## P63/mcm Sc5Si3(0001) on Fd-3m TiW(111) [bcc (111)]
r²SCAN+rVV10 results
interface separation energy: 4.35 J m-2
minimum interfacial distance: 2.52 Å
contact potential Vc: -0.25 eV

## Zr4Os2N (space group Fd-3m)
r²SCAN results
density of states at the Fermi level with spin-orbit coupling: 0.41 per eV per atom
atomisation energy per atom including spin-orbit effects: 7.02 eV/atom